Computed values

1. ZnMnO2 [I41/amd], ion: H, by: interstitial, directions: 3: HSE06 (on a learned potential's structures, which DFT didn't relax again where its forces were small, with any size correction from that potential's own relaxations, and in HSE06's lattice) 3D migration barrier of interstitial H (HSE06) 0.50 eV